{"formula": "ZnMgPb₂Se₄", "sg": "Pmmm", "xc": "PBEsol", "volume of the unit cell (8 atoms) [Å³]": 195.4}
{"formula": "Rb₂TeSe₄", "sg": "C2/m", "xc": "r2SCAN+rVV10", "volume of the unit cell [Å³]": 446.0, "number of atoms in the cell": 14, "volume per atom [Å³]": 31.86}
{"formula": "alpha-sodium metathioantimonite", "xc": "vdW-DF-cx", "volume of the unit cell (16 atoms) [Å³]": 376.5}
{"formula": "Cd₂RbBO₃Br₂", "sg": "R32", "xc": "r2SCAN+D4", "volume of the unit cell (hexagonal axes, Z = 3) [Å³]": 730.3}
{"formula": "Ir₂La₆O", "sg": "P2₁/c", "xc": "r²SCAN", "volume of the unit cell [Å³]": 499.3, "number of atoms in the cell": 18, "volume per atom [Å³]": 27.74}
{"formula": "TiThI₆", "sg": "R3̄", "xc": "r2SCAN+rVV10", "volume of the unit cell (hexagonal axes, 24 atoms) [Å³]": 954.0}
{"formula": "RbPbCl3", "sg": "Pnma", "xc": "PBEsol", "volume of the unit cell (20 atoms) [Å³]": 651.6}
{"formula": "TiMoAl", "sg": "F-43m", "xc": "WC", "volume of the unit cell (Z = 4) [Å³]": 221.4, "volume per atom [Å³]": 18.45}